{"formula": "CoMnCaGe2", "sg": "No. 119", "xc": "DFT-HSE06", "calculated bandgap energy [eV]": 0.00}
{"formula": "Ga3FeY3Ge2", "sg": "No. 189", "xc": "DFT-r2SCAN", "TCW [K]": -1160}
{"formula": "Cd3Mg2Se5", "sg": "No. 119", "case": "substitutional Tb impurity at the Cd site (TbCd), site 4e at 0 0 0.2, in the growth that favours it most", "xc": "r2SCAN+rVV10 with HSE06 band edges", "formation energy for EF in the middle of the band gap [eV]": 0.55}
{"formula": "Zn3H2Br4", "sg": "No. 43", "case": "temperature: 300", "xc": "Boltzmann equation in the hybrid HSE06", "mode-averaged relative phonon linewidth ⟨Γ/ω⟩ (HSE06 + BTE, 300 K) [%]": 9.73}
{"formula": "ScY3O6", "sg": "No. 148", "xc": "GW (G0W0@PBEsol)", "calculated widest gap in the density of states around EF [eV]": 5.986, "calculated energy gap between occupied and unoccupied states [eV]": 5.986}
{"formula": "Fm-3m RbCl(100) on P-421m AgYTe2(001), fit 2", "xc": "r2SCAN+rVV10", "work of separation (WoS) [J/m^2]": 0.311, "shortest nearest-neighbor distance across the interface [angstrom]": 2.67, "interface dipole Δ [eV]": -1.45}
{"formula": "TlPt4Sr", "sg": "No. 216", "xc": "DFT-r2SCAN", "N(EF) including spin-orbit coupling [per eV per atom]": 0.32}
{"formula": "titanium disulfide", "sg": "No. 166", "case": "substitutional N impurity at the S site (NS), in the growth that favours it most", "xc": "r2SCAN+rVV10 with HSE06 band edges", "defect formation energy of the 0 charge state for EF at the valence band edge [eV]": 1.89, "defect formation energy of the -1 charge state for EF at the valence band edge [eV]": 1.89}
{"formula": "HfAg3S4", "sg": "No. 215", "xc": "r2SCAN+rVV10", "lightness (L*)": 43, "CIE 1976 a* coordinate": -4, "CIELAB yellow-blue coordinate b*": -10, "chroma C*": 10}
{"formula": "ZnCdSeS", "sg": "No. 156", "case": "CB electrons", "xc": "r2SCAN with spin–orbit coupling", "thermoelectric power at 900 K and a carrier density of 1e+18 cm⁻³ [μV K⁻¹]": -398, "thermoelectric power at 900 K and a carrier density of 1e+19 cm⁻³ [μV K⁻¹]": -210, "thermoelectric power at 900 K and a carrier density of 1e+20 cm⁻³ [μV K⁻¹]": -76}
{"formula": "La3BC3", "sg": "Cmcm", "xc": "DFT-r2SCAN", "spectral reflectance R(λ) at 450 nm [%]": 39, "spectral reflectance R(λ) at 550 nm [%]": 37, "spectral reflectance R(λ) at 633 nm [%]": 35, "spectral reflectance R(λ) at 650 nm [%]": 36}
{"formula": "Mo2V5", "sg": "No. 139", "case": "at 2.5 GPa", "xc": "DFT-PBEsol", "minimum optical phonon frequency ω_min at the Γ point (imaginary modes negative) [cm-1]": 49.04}
{"formula": "PdOsTi2Sb2", "sg": "No. 122", "xc": "DFT-r2SCAN", "Vzz(Ti) [×10²¹ V/m²]": -3.06, "ηQ(Ti)": 0.86, "Ti quadrupolar coupling constant CQ (absolute value) [MHz]": 18.3, "highest nuclear quadrupole resonance frequency of titanium [MHz]": 3.60, "Vzz(Sb) [×10²¹ V/m²]": -3.08, "ηQ(Sb)": 0.96}
{"formula": "Bi2CmO4Br", "sg": "No. 123", "xc": "r2SCAN shifted to the HSE06 gap", "long-wavelength refractive index": 2.26, "electronic part of the relative permittivity (εel)": 5.13, "refractive index at 589 nm": 2.35, "Δn (long-wavelength limit)": 0.100, "Δn(589 nm)": 0.105, "direct-transition absorption onset at α = 1 × 10⁴ cm⁻¹ [eV]": 3.58}
{"formula": "Pnma CoB(001) on P21/c La2Si2O7(001)", "xc": "r2SCAN+rVV10", "shortest nearest-neighbor distance across the interface [angstrom]": 1.42, "interface dipole Δ [eV]": 0.59}
{"formula": "AlSiO3", "sg": "No. 162", "case": "at 300 K", "xc": "DFT-r2SCAN", "κL,a [W/(m K)]": 69, "lattice thermal conductivity κl in the b direction [W/(m K)]": 69, "κ_lat (c axis) [W/(m K)]": 46}